Computed values

| compound | space group | functional | result |
|---|---|---|---|
| GeSiN2O | Cm | SevenNet-l3i5+D3(BJ) (machine-learned potential) | cell volume V (Z = 2) 127.7 Å³ |
| Li-Gd-Os compound Li$_3$Gd$_2$Os | P6$_3$/mmc, No. 194 | PBE+U | unit cell volume (12 atoms) 238.8 Å³ |
| Ca$_2$Na$_2$AsSb | P4mm, No. 99 | PET-OMat-S (machine-learned potential) | cell volume 197.4 Å³; number of formula units Z 1 |
| scandium tin selenide Sc$_2$SnSe | R-3m, No. 166 | DFT-PBEsol | volume of the conventional unit cell (hexagonal axes, 12 atoms) 259.4 Å³ |